Calculated properties

## B2 HfIr (space group Pm-3m)
r²SCAN results
density: 17.64 g/cm³
energy above competing phases: 124 meV/atom
cohesive energy: 7.67 eV/atom
states at Fermi level: 0.84 per eV per atom

## Hf3S4Te2 (space group P-3m1)
r2SCAN+rVV10 results
density: 6.82 g/cm³
energy above competing phases: 37 meV/atom
cohesive energy: 5.65 eV/atom
states at Fermi level: 0.18 per eV per atom

## Ag2LiTe (space group Cmcm)
r2SCAN+rVV10 results
density: 6.81 g/cm³
energy above competing phases: 118 meV/atom
cohesive energy: 2.97 eV/atom
states at Fermi level: 0.11 per eV per atom

## SrAgBi2O6 (space group Cmmm)
GGA-PBEsol results
density: 7.56 g/cm³
states at Fermi level: 0.29 per eV per atom

## O2PbSr (space group C2/c)
r²SCAN results
density: 7.62 g/cm³
energy above competing phases: 26 meV/atom
cohesive energy: 4.66 eV/atom

## LaNiSi3 (space group I4mm)
r²SCAN results
density: 5.52 g/cm³
energy above competing phases: 1 meV/atom
cohesive energy: 5.18 eV/atom
states at Fermi level: 0.21 per eV per atom

## C2O6Th (space group P42/nmc)
r2SCAN+rVV10 results
density: 4.64 g/cm³
cohesive energy: 6.56 eV/atom

## Ge2N4Zr (space group P-3m1)
r2SCAN+rVV10 results
density: 5.79 g/cm³
energy above competing phases: 97 meV/atom
cohesive energy: 5.43 eV/atom

## AsPdSm (space group P-62m)
GGA-PBE results
density: 9.00 g/cm³
energy above competing phases: 21 meV/atom
states at Fermi level: 0.11 per eV per atom

## Sr3La2Sn3 (space group P63/mcm)
r²SCAN results
density: 4.99 g/cm³
energy above competing phases: 47 meV/atom
cohesive energy: 3.66 eV/atom
states at Fermi level: 0.14 per eV per atom

## BeBrCl (space group Cmmm)
r2SCAN+rVV10 results
density: 3.01 g/cm³
energy above competing phases: 48 meV/atom
cohesive energy: 3.60 eV/atom

## alpha-BeO4S
r2SCAN+rVV10 results
density: 2.58 g/cm³
energy above competing phases: -174 meV/atom
cohesive energy: 5.08 eV/atom
experiment: density 2.443 g/cm³ (tetragonal)

## CdIn4I6 (space group P4/mnc)
r2SCAN+rVV10 results
density: 5.66 g/cm³
energy above competing phases: 3 meV/atom
cohesive energy: 2.45 eV/atom

## C2MgSc2 (space group P-3m1)
GGA-PBEsol results
density: 3.515 g/cm³
mean distance to the nearest neighbour: 2.342 Å
lattice constant a: 3.942 Å
lattice constant c: 4.852 Å
mean distance from the Sc site to its 4 nearest neighbours: 2.305 Å

## CuK2Sb (space group Cmcm)
r2SCAN+rVV10 results
density: 3.45 g/cm³
energy above competing phases: 30 meV/atom
cohesive energy: 2.58 eV/atom

## BIr (space group P-6m2)
r2SCAN+rVV10 results
density: 15.77 g/cm³
energy above competing phases: 30 meV/atom
cohesive energy: 7.15 eV/atom
states at Fermi level: 0.41 per eV per atom